Simulation summary

[PBEsol] Li4SO3H4 [Pm]: V/N = 9 Å3/atom
[r2SCAN] Ca2Ni3Si5 [Ibam]: V/N = 15 Å3/atom